r2SCAN predicts that CaPtZn2 in Pnma, no. 62 has an E_above_hull of 2 meV per atom, an E_coh of 3.36 eV atom⁻¹, a DOS(EF) of 0.44 per eV per atom, a bare Sommerfeld coefficient of 4.16 mJ/(mol K²), a volumetric mass density of 7.99 g/cm3 and a DFT+SOC formation energy of -0.667 eV atom⁻¹.

r2SCAN+rVV10, harmonic gives Li2ZnS2 in P3m1, no. 156 an upper-to-lower edge frequency ratio of the lowest phonon band gap (r2SCAN, 1 if no gap) of 1.16, a r2SCAN zero-point vibrational energy of 46.7 meV per atom and a vibrational entropy S_vib at 298 K (r2SCAN) of 125.5 J/(mol K).

r2SCAN predicts that Ti3Ga in Pm-3n, no. 223 has an E_above_hull of 12 meV per atom, a DOS(EF) of 1.15 per eV per atom, a bare Sommerfeld coefficient of 10.80 mJ/(mol K²) and a volumetric mass density of 5.46 g/cm3.

PBEsol+DMFT predicts that VHfS4 in I-4, no. 82 has an electronic specific heat coefficient of 54.828 mJ/(mol K²).